When rhombohedral Sn2Si7C (R3m) (+1.5% biaxial strain in the (0001) plane) is calculated with DFT (r2SCAN), the softest optical mode frequency at q = 0 (negative if unstable) is 53.63 1/cm.
When wolframite indium tantalate (P2/c) is calculated with DFT (PBEsol), the softest optical mode frequency at q = 0 (negative if unstable) is 105.1 1/cm.
We ran PET-MAD-S 1.6 (machine-learned potential) on trigonal Mg2Cd4S3Se3 (P3m1) and found that its softest optical mode frequency at q = 0 (negative if unstable) is 25.20 1/cm.
We ran PET-OMat-S (machine-learned potential) on NiCuIn4 (P4/mmm) and found that its softest optical mode frequency at q = 0 (negative if unstable) is 67.24 1/cm.
When Cr2MoFe (Fm-3m) (on the lattice of V2MoFe) is calculated with MACE-MPA-0 (machine-learned potential), the softest optical mode frequency at q = 0 (negative if unstable) is 167.1 1/cm.
When rhombohedral Rh2Cu3 (R-3m) is calculated with HSE03, the softest optical mode frequency at q = 0 (negative if unstable) is 66.76 1/cm.
When tetragonal MgAg2SiS4 (I-42m) (at 2 GPa) is calculated with DFT (PBEsol), the softest optical mode frequency at q = 0 (negative if unstable) is 43.49 1/cm, the mean electronic dielectric constant ε∞ is 6.144, the directionally averaged long-wavelength refractive index is 2.479 and the birefringence (ne − no) is 0.143.
When tetragonal Zn4SeS2Te (I-4) (+2% biaxial strain in the (100) plane) is calculated with DFT (r2SCAN), the softest optical mode frequency at q = 0 (negative if unstable) is 74.48 1/cm, the mean electronic dielectric constant ε∞ is 6.369 and the directionally averaged long-wavelength refractive index is 2.524.
When tetragonal TiPtNiZn (I-4m2) (-0.75% uniaxial strain along [100]) is calculated with hybrid DFT (HSE06), the softest optical mode frequency at q = 0 (negative if unstable) is 139.3 1/cm.
We ran CHGNet 0.3.0 (machine-learned potential) on La2NiCdO6 (R-3) and found that its softest optical mode frequency at q = 0 (negative if unstable) is 84.46 1/cm.
When cubic CuNiSb (F-43m) is calculated with MACE-MPA-0 (machine-learned potential), the softest optical mode frequency at q = 0 (negative if unstable) is 116.3 1/cm.
When orthorhombic Hg4CdSe2Te3 (Imm2) (+0.5% biaxial strain in the (010) plane) is calculated with PET-OMat-S (machine-learned potential), the softest optical mode frequency at q = 0 (negative if unstable) is 20.87 1/cm.